| Formula | Symmetry | System | Theory | Remark | Result |
|---|---|---|---|---|---|
| Y<sub>3</sub>Ir<sub>2</sub>AgIn<sub>3</sub> intermetallic | P-62m | (10-10) surface plane, 13.1 Å slab | optB88-vdW | doubtful: it includes the strain energy of another functional's geometry | surface energy γ 1.4 J/m^2 |
| La<sub>3</sub>Ag<sub>4</sub>Al<sub>2</sub> intermetallic | C2/m | - | r²SCAN | - | ħω_p 3.18 eV; root-mean-square Fermi velocity 3.32 ×10⁵ m/s; ρ·λ 18.4 ×10⁻¹⁶ Ω m²; lowest free-carrier plasma energy 2.62 eV; plasma frequency along the direction where it is highest 3.43 eV; product of resistivity and electron mean free path along the most favourable axis 16.2 ×10⁻¹⁶ Ω m² |
| Sr2CoTaO6 | Fm-3m | H_i defect | r2SCAN with HSE06 band edges | - | full width at half maximum of the emission band at 300 K for hole capture at charge 0 0.60 eV |
| La<sub>5</sub>NiGe<sub>2</sub> (lanthanum nickel germanide) | Pbam | - | r²SCAN | - | mean imaginary part of the interband dielectric function from 800 to 2500 nm 34 |